We ran PBEsol on NiTiP (Pnma) and found that its unit-cell volume (12 atoms) is 145.3 Å³.